DFT results

CsAgUTe3 (space group Cmcm) (at 300 K) was studied in r2SCAN+rVV10, where its phonon frequency below which 50% of the heat is carried equals 29 cm⁻¹ and its phonon frequency below which 90% of the heat is carried equals 73 cm⁻¹. CuCoPdO4 (space group Imma) (at 600 K) was studied in r2SCAN+U, where its phonon frequency below which 50% of the heat is carried equals 68 cm⁻¹ and its phonon frequency below which 90% of the heat is carried equals 233 cm⁻¹. Within DFT-r2SCAN, tetragonal CdBeO$_{2}$ (space group #122) (300 K) is found to have a phonon frequency below which 50% of the heat is carried of 56 cm⁻¹ and a phonon frequency below which 90% of the heat is carried of 319 cm⁻¹. Within DFT-r2SCAN, GdAl3(BO3)4 (space group R32) (at 600 K) is found to have a phonon frequency below which 50% of the heat is carried of 126 cm⁻¹ and a phonon frequency below which 90% of the heat is carried of 328 cm⁻¹.